First-principles data

* monoclinic Mo2Be3B2 (C2/m): r²SCAN ΔEf -0.4 eV per atom
* orthorhombic RbAuSe (Cmcm): PBEsol (remark: doubtful: it relaxed to a cell whose proportions differ from the given one's by over 8%) ΔEf -0.7 eV per atom
* Ba4MnPu3O12 (Fmm2): r²SCAN ΔEf -3.1 eV per atom
* cubic Ca6SiGeO2 (Fm-3m): r²SCAN ΔEf -1.7 eV per atom
* monoclinic Ce(SeO3)2 (P2_1/c): r²SCAN ΔEf -1.8 eV per atom
* tetragonal Nb2Ru5GeB2 (P4/mbm): r²SCAN ΔEf -0.6 eV per atom
* rhombohedral Ca2NF (R-3m): PET-MAD-S 1.6 (machine-learned potential) ΔEf -2.3 eV per atom
* trigonal NiTa2O6 (P321): r²SCAN+U ΔEf -2.8 eV per atom
* Li2SiO3 (Cmc21): HSEsol ΔEf -2.7 eV per atom [experimental value: formation enthalpy = -1649.5 kJ/mol, or -2.8493 eV/atom (single crystal, 298.15 K)]
* MgCdHgS3 (C2221): r²SCAN ΔEf -0.9 eV per atom
* triclinic CeAg2CuCl8 (P-1): r²SCAN+rVV10 ΔEf -1.3 eV per atom
* monoclinic Pb2InTaO6 (C2/m): r²SCAN ΔEf -2.1 eV per atom
* monoclinic BiInS3 (P2_1/m): r²SCAN ΔEf -0.6 eV per atom
* cubic BaIrP (P2_13): r²SCAN+rVV10 ΔEf -1.1 eV per atom
* orthorhombic ordered YSe0.75S0.25 (Cmmm): r²SCAN ΔEf -2.1 eV per atom
* hexagonal NbNi2 (P6/mmm): RPA@r²SCAN ΔEf -0.1 eV per atom
* rhombohedral Ca4In3 (R-3): r²SCAN ΔEf -0.5 eV per atom
* NiPtCrO6 (P-31c): r²SCAN+U ΔEf -1.1 eV per atom
* CaYPt2 (P4/mmm): r²SCAN+SOC ΔEf -1.1 eV per atom
* monoclinic Cu3AsCl3 (Pm): r²SCAN ΔEf -0.5 eV per atom
* orthorhombic Cs2Ni3Te4 (Fmmm): r²SCAN+rVV10 ΔEf -0.6 eV per atom
* tetragonal Sc3ZrZn4 (P4/mmm): r²SCAN ΔEf -0.4 eV per atom
* orthorhombic CaCu2O4 (Pmna): r²SCAN+D4 (remark: doubtful: it includes the strain energy of another functional's geometry) ΔEf -1.5 eV per atom
* cubic Zr4Zn2N (Fd-3m): r²SCAN ΔEf -0.8 eV per atom
* orthorhombic Ta2NbTiS8 (Pmm2): TM (remark: doubtful: it includes the strain energy of another functional's geometry) ΔEf -1.2 eV per atom
* cubic ReSSe (F-43m): r²SCAN ΔEf -0.6 eV per atom
* hexagonal Mg2RhAl3 (P6_3/mmc): r²SCAN ΔEf -0.5 eV per atom
* NdHg (Pm-3m): r²SCAN ΔEf -0.6 eV per atom
* tetragonal LaMn2Ge2 (I4/mmm): r²SCAN ΔEf -0.7 eV per atom
* orthorhombic TaPtSe5 (Cmcm): r²SCAN (remark: doubtful: it includes the strain energy of another functional's geometry) ΔEf -0.6 eV per atom
* orthorhombic Al4BSb5 (Imm2): r²SCAN ΔEf -0.1 eV per atom
* orthorhombic Li3B2N2 (Immm): r²SCAN+rVV10 ΔEf -0.8 eV per atom